Computed values

[r2SCAN+rVV10] CsRbSe in Pnma, no. 62: volume of the conventional unit cell = 480.8 Å³, number of atoms in the cell = 12, volume per atom = 40.07 Å³
[CHGNet 0.3.0 (machine-learned potential)] CuPt in Pmc2₁, no. 26: unit cell volume (Z = 6) = 167.1 Å³
[r²SCAN] CoFe₂ in P3̄m1, no. 164: volume of the conventional unit cell (6 atoms) = 68.54 Å³, volume per atom = 11.42 Å³
[PET-OMAD-S+D3(BJ) (machine-learned potential)] Rb2ZnGe in Cmcm: volume of the unit cell (16 atoms) = 498.0 Å³